Crystal & Symmetry & System & Theory & Result \\
\hline
Y6SbP2Te3 & C2/m & - & r2SCAN+rVV10 & maximum ρλ over the transport axes 61.3 ×10⁻¹⁶ Ω m² \\
Y2Ni4AlGe3 & P-4m2 & +3% strain applied along the [100] axis & r2SCAN & lattice constant c 9.681 angstrom; ρ 6.847 g/cm3; average nearest-neighbor distance 2.495 angstrom; minimum distance from Y to its nearest neighbors 3.083 angstrom; maximum distance from Y to its first-shell neighbors 3.220 angstrom; strain averaged over the two transverse directions -0.844 % \\
MoWS2Se2 & P2/m & - & HSE06+D3 & optical transition energy (median) 5.184 eV; alloy formation enthalpy from the Pnnm parent compounds WSSe and MoSSe -3.004 meV/atom \\
monolayer MoSe2 on Au(111) & - & - & r2SCAN+rVV10 & unrelaxed work of adhesion 0.672 J m⁻²; interlayer distance 2.85 angstrom; WF of the contact 5.24 eV; vacuum level with the sheet relative to that without it -0.685 eV \\
CaRh6SbAs3 & P-6m2 & - & r2SCAN & zz component of the Ca electric-field-gradient tensor in its principal axis system -0.98 ×10²¹ V/m²; EFG asymmetry parameter η at the Ca site 0.00; absolute value of eQV_zz/h at the calcium nucleus 0.969 MHz; highest-frequency Ca NQR line 0.208 MHz; zz component of the Sb electric-field-gradient tensor in its principal axis system -1.65 ×10²¹ V/m²; EFG asymmetry parameter η at the Sb site 0.00 \\
Ti4Pd3Zn2 & P-3m1 & - & r2SCAN & average volume per atom 15.5 Å³ per atom \\
Sm2SnS5 & Pbam & at 300 K & r2SCAN & force from third-order IFCs as % of that from second-order IFCs at classical thermal displacements 17; percentage share of four-phonon interactions in the scattering of heat-conducting phonons 4; percentage of lattice thermal conductivity from wave-like tunnelling 6 \\
Nb5C2 & C2/c & - & r2SCAN & shortest Nb–C distance 2.17 angstrom \\
K2SnP2S6 & P-3 & - & HSE06 & computed band gap 1.40 eV \\
CaPd2Sn & - & (100)-oriented film, ≈8-Å-thick layer with the outermost Sn substituted by Al, indices in the ordered crystal's lattice basis & HSE06 & work function 2.81 eV \\
GdHPo & P-6m2 & - & r2SCAN & electron density-of-states effective mass 5.4 m0; effective density of states in the conduction band at 300 K 3.1e+20 cm^-3; energy distance to the next-lowest conduction band with the same spin orientation 0.12 eV; effective mass of holes 0.55 m0; valence band DOS mass 1.0 m0; effective density of states at the valence band edge at 300 K 2.5e+19 cm^-3 \\
CsPt2P2 & I4/mmm & - & r2SCAN & ρ 7.90 g/cm3; energy relative to competing phases 128 meV/atom; cohesive energy (E_coh) 4.34 eV per atom; total DOS at the Fermi energy 0.40 per eV per atom \\